Calculations on KCu2NbS4 in Ama2 with r2SCAN yield an elastic constant (C11) of 41.7 GPa, an elastic constant (C12) of 12.8 GPa, an elastic constant (C13) of 10.0 GPa, an elastic constant (C22) of 33.3 GPa, an elastic constant (C23) of 11.0 GPa and an elastic constant (C33) of 91.5 GPa.
With LDA, we obtain for NbSe2H in R3m a formation energy of -0.88 eV/atom.
Calculations on K2InAsCl6 in R3 with r2SCAN+rVV10 shifted to the HSE06 gap yield a refractive index at 589 nm (across c) of 2.64 and a refractive index at 589 nm (along c) of 2.66.
With r2SCAN+U, we obtain for B2Co3O6 in P2_12_12, no. 18 a rms displacement at 298 K (Co, a) of 0.073 Å, a rms displacement at 298 K (Co, b) of 0.073 Å, a rms displacement at 298 K (Co, c) of 0.074 Å, a rms displacement at 298 K (B, a) of 0.065 Å, a rms displacement at 298 K (B, b) of 0.073 Å and a rms displacement at 298 K (B, c) of 0.073 Å.
With r2SCAN, we obtain for intermetallic Ti3In5 in Pmmm, no. 47 a bulk modulus of 85 GPa.
With r2SCAN, we obtain for intermetallic PdAgZn2 in P2/m, no. 10 a calculated band gap of 0.00 eV.
Calculations on Zr5O2 in C2/m with r2SCAN yield a magnetic moment of 0.00 μB/atom.
With rVV10, we obtain for BiScSb2S6 in R3m (remark: without LO-TO splitting) a highest zone-center phonon of 301 cm-1.
With HSE06 with spin–orbit coupling, we obtain for Al0.8125Ga0.1875As/AlP0.875Sb0.125 on AlAs(001) an electron barrier from the first layer into the second of -0.458 eV, a hole barrier from the first layer into the second of 0.058 eV, a calculated first layer's gap of 1.980 eV and a calculated second layer's gap of 1.581 eV.
With HSE06, we obtain for strontium bismuth titanium oxide (SrBi2TiO6) in R3, no. 146 (at 12 gigapascals) a calculated smallest direct gap of 3.955 eV and a hole mass (harmonic mean over directions) of 2.340 m_e.
Calculations on Cs2ZnGe3Te8 in P212121 with r2SCAN, corrected for spin-orbit coupling yield a formation energy of -0.50 eV/atom.
With optB86b-vdW, we obtain for a hafnium substitutional on zirconium in zirconium lead oxide (Zr2PbO2) in I4/mmm, no. 139 (25% Hf doping) a density of states within about 0.4 eV of the Fermi level of 0.451 states/eV per atom.